Computed values

Compound, Space group, Functional, Result
Hf2Ni2GaSb, I-42d, DFT-r2SCAN, volume of the unit cell (24 atoms) 421.9 Å³
BaCd2, Fd-3m, DFT-r2SCAN, volume of the unit cell (24 atoms) 731.6 Å³
B2 ZrRu, Pm-3m, DFT-PBE, volume of the unit cell (2 atoms) 35.11 Å³
BaSr2La9Cu6N12, Amm2, DFT-r2SCAN, volume of the unit cell 1066 Å³; number of formula units Z 2